Simulation summary

KTlAgTaSe4 (space group I222); DFT-PBEsol; theoretical band gap: 1.66 eV